Calculated properties

## BaSr2Ti2O7 [I4/mmm], electron transport
HSE06 + SOC results
S (600 K, doping 1e+18 cm⁻³): -607 μV/K
S (600 K, doping 1e+19 cm⁻³): -409 μV/K
S (600 K, doping 1e+20 cm⁻³): -215 μV/K
S (600 K, doping 1e+21 cm⁻³): -51 μV/K